Simulation summary

compound & symmetry & functional & remark & highest-frequency Γ mode without LO–TO splitting [cm-1] \\
\hline
HfSeH2 & R-3m & HSE06+D3 & without LO-TO splitting & 1396 \\